Crystal & Symmetry & Functional & Result \\
\hline
MnTcBr6 & P-31m & r²SCAN+U+rVV10 & unit cell volume (Z = 1) 233.4 Å³; volume per atom 29.17 Å³ \\
Pd5SnP & P4/mmm & r2SCAN meta-GGA & conventional cell volume 109.2 Å³; number of atoms in the cell 7 \\
Pd$_{4}$Te & P-42$_{1}$c & r²SCAN+SOC & conventional cell volume (10 atoms) 171.7 Å³ \\
Hf$_{4}$NiP & I422 & r2SCAN meta-GGA & cell volume 212.9 Å³; number of formula units Z 2 \\
BaAl$_{2}$PbO$_{6}$ & P4/mmm & r²SCAN+rVV10 & volume of the unit cell (Z = 1) 109.9 Å³ \\
MnFe$_{2}$Se$_{4}$ & I222 & r2SCAN meta-GGA & cell volume (Z = 4) 700.0 Å³ \\
Fe2Pt3Ni3 & P4mm & PET-OMat-S (machine-learned potential) & unit-cell volume (Z = 1) 104.3 Å³ \\
CoPd2Ni & P3m1 & DFT-LDA & volume of the conventional unit cell (4 atoms) 49.39 Å³ \\